First-principles data

crystal, symmetry, case, functional, net magnetic moment [μB/atom], experimental value
MnCo2Ge, Fm-3m, under biaxial strain of +3% in the (001) plane, DFT (LDA), 1.2, unstrained MnCo2Ge (Fm-3m): saturation moment per atom 1.33 μB (bulk)
Gd3YO6, R-3, -, DFT-r2SCAN, 0.0, -